Calculated properties

Pm-3m TmMg(100) on Cmc21 K2S3(010); r²SCAN+rVV10; shortest interatomic distance across the interface: 2.72 angstrom; interfacial dipole: -1.10 eV
tetragonal Ba8Bi4OF2 in #139; HSE06+SOC; σ/τ at zero doping and T = 300 K: 0.0011 ×10¹⁸ per Ω m s; σ/τ at zero doping and T = 600 K: 0.097 ×10¹⁸ per Ω m s; σ/τ at zero doping and T = 900 K: 0.53 ×10¹⁸ per Ω m s